Calculated properties

Ba2Bi2O2S3(001) slab (#12), top layer half a plane of S, then Bi / r2SCAN+rVV10 / surface energy 0.57 J/m2
Ti5Ge(010) slab (#65), 19.1 Å thick layer / r2SCAN+SOC / surface energy 2.20 J/m2
Y4Sc3(100) slab (#139), 8.5 Å thick layer / PET-OMAD-S (machine-learned potential) / surface energy 1.05 J/m2
Hg2BeTe3(010) slab (#36) / r²SCAN / surface energy 0.18 J/m2
Li3Sr3Ni4N4(001) slab (#71), without spin polarization / DFT-LDA / surface energy 0.79 J/m2
τ-MnAl (P4/mmm), (101) surface / r²SCAN / surface energy 1.61 J/m2
PtAgCu2 (R-3m), (11-20) surface, 6.8 Å film / EAM (force field) / surface energy 1.84 J/m2
TaIr4Al5(101) slab (#123), 8.7 Å thick layer / GGA-PBEsol / surface energy 2.82 J/m2
TaMn2Fe6 (R-3), (21-31) surface / r²SCAN / surface energy 2.37 J/m2
D022 VNi3(111) slab, without spin polarization / r²SCAN / surface energy 2.85 J/m2
AgScGeSe3 (R3m), (11-20) surface / r²SCAN / surface energy 0.48 J/m2
Ba2Zn4Mn2As2Te5 (I-4m2), (101) surface / r2SCAN+rVV10 (remark: may be polar) / surface energy 0.73 J/m2
SrCuSbOSe2(100) slab (#11), top layer Se, then Sb / r²SCAN / surface energy 0.32 J/m2
rutile-type CaCl2(110) slab, top layer Cl, then Ca2Cl2 / r2SCAN+rVV10 / surface energy 0.36 J/m2
Zr6RuOs2 (I4/mcm), (110) surface / r²SCAN / surface energy 1.95 J/m2
PaAlC2 (P3m1), (10-10) surface / r²SCAN (remark: may be polar) / surface energy 1.32 J/m2
Ti3SiO(110) slab (#63), 11.9 Å thick layer / HSE (remark: doubtful: it includes the strain energy of another functional's geometry) / surface energy 2.17 J/m2
Sr5Sb3F(101) slab (#140), top layer half a plane of Sr, then Sb / r2SCAN+rVV10 / surface energy 0.70 J/m2
Zr2Co2Zn(201) slab (#127) / r²SCAN / surface energy 1.80 J/m2
Zr3PtC (Cmcm), (130) surface / r²SCAN / surface energy 1.80 J/m2
SrBe3O4(20-23) slab (#190) / r²SCAN / surface energy 1.31 J/m2
ZrNi2 (Fd-3m), (311) surface, no spin / r²SCAN / surface energy 2.12 J/m2
MgIrZn(110) slab (#107), 4.4 Å thick layer / PET-OMAD-S (machine-learned potential) / surface energy 1.42 J/m2
Ni2InO4(311) slab (#227) / r²SCAN / surface energy 1.17 J/m2